HSE06 + spin-orbit coupling predicts that holes in sodium triniobate (Ibam) has a thermopower S with 1e+18 carriers/cm³ at 600 K of 750 uV/K, a thermopower S with 1e+19 carriers/cm³ at 600 K of 551 uV/K, a thermopower S with 1e+20 carriers/cm³ at 600 K of 353 uV/K and a thermopower S with 1e+21 carriers/cm³ at 600 K of 155 uV/K.